Computed values

We ran r2SCAN+rVV10 on ZnSb2Te4 [R-3m, rhombohedral] and found that its M_tot per f.u. is 0.00 Bohr magnetons.

When PdAg2 [P-3m1, trigonal] is calculated with revTPSS, the magnetic moment per formula unit is 0.00 μB.

We ran r2SCAN on Nb5Fe [Cmmm] and found that its net moment per formula unit is 0.00 μB.

When KMgVF6 [Imma] is calculated with PBE+U (remark: other calculations of this phase find no net moment), the total magnetic moment per formula unit is 2.00 μB.

When rhombohedral PbNb2O6 [R3m, rhombohedral] is calculated with r2SCAN+rVV10, the magnetic moment is 0.00 μB per formula unit.

We ran r2SCAN on WCuGe24Si32P6 [P1, triclinic] and found that its total spin moment is 0.00 μB per formula unit.

When Ni7InAs2 [I4/mmm] is calculated with r2SCAN, the magnetic moment is 0.00 μB per formula unit.

We ran r2SCAN on KPO3 [Pnma, orthorhombic] and found that its net moment per formula unit is 0.00 μB.

When LuMoO4 [P-1] is calculated with r2SCAN, the magnetic moment is 0.00 μB/formula unit.

We ran LDA on VTe2 [P-6m2] (remark: other calculations of this phase find no net moment) and found that its magnetic moment per formula unit is 0.89 μB.

When BeSiAs2 [Pna2_1, orthorhombic] is calculated with r2SCAN, the net magnetic moment is 0.00 μB per formula unit.

When Mn3GeC [Pm-3m, cubic] is calculated with r2SCAN, the net magnetic moment is 0.00 μB per formula unit.

We ran r2SCAN on VFeSb [P6_3/mmc, hexagonal] (remark: doubtful; other calculations of this phase find no net moment) and found that its magnetic moment per formula unit is 2.37 μB.

When Mg2Nb3W5 [Cmcm, orthorhombic] is calculated with r2SCAN, the M_tot per f.u. is 0.00 Bohr magnetons.

When MgTa2O6 [Pbcn, orthorhombic] is calculated with HSE06, the total magnetic moment is 0.00 μB per formula unit.

When TiMnFePt [Pmmm, orthorhombic] is calculated with r2SCAN (remark: doubtful; another spin order may be lower), the net magnetic moment is 4.92 μB/formula unit.

We ran r2SCAN+U on Sr3CoRu2O9 [P-3m1, trigonal] and found that its total magnetic moment per formula unit is 0.00 μB.

When Mn3SnAs [R-3m, rhombohedral] is calculated with PBE (remark: not the ground state), the net magnetic moment is 0.00 μB per formula unit.

We ran r2SCAN on Mn2Co3CuAl2 [Pn-3m, cubic] and found that its magnetic moment is 9.89 μB per formula unit.

We ran r2SCAN on Pd2RuO6 [P42/mnm] and found that its total magnetic moment per formula unit is 1.94 μB.

We ran r2SCAN on InZrN [P3m1, trigonal] and found that its total spin moment is 0.00 μB/formula unit.

We ran r2SCAN+rVV10 on IrSn2 [Fm-3m, cubic] and found that its total magnetic moment per formula unit is 0.00 μB.

When UWO6 [R-3] is calculated with r2SCAN, the magnetic moment is 0.00 μB/formula unit.

When tetragonal MoGe2 is calculated with r2SCAN, the magnetic moment per formula unit is 0.00 μB.

We ran HSE06+D3 on Pd4Te3I4 [P-1, triclinic] and found that its net moment is 0.00 μB/formula unit.

We ran r2SCAN+rVV10 on MgMnCrSe3 [Cm] and found that its net magnetic moment is 0.00 μB/formula unit.

When BaHg2(AsO4)2 [P21/c] is calculated with r2SCAN, the M_tot per f.u. is 0.00 Bohr magnetons.

We ran r2SCAN on Ta3AlC [Cmcm, orthorhombic] and found that its magnetic moment is 0.00 μB per formula unit.

When Sr2Au6Ga3 [R-3c, rhombohedral] is calculated with r2SCAN, the net magnetic moment is 0.00 μB/formula unit.

We ran r2SCAN on La2MgNbO6 [P2_1/c, monoclinic] (remark: the magnetic order is undecided) and found that its M_tot per f.u. is 1.0 Bohr magnetons.

When triclinic CuWO4 [P-1, triclinic] is calculated with HSE06 (remark: other calculations of this phase find no net moment), the total magnetic moment is 1.00 μB/formula unit.

We ran r2SCAN on Pr3AlN [Pm-3m, cubic] (remark: 4f moments left out) and found that its net moment is 0.00 μB/formula unit.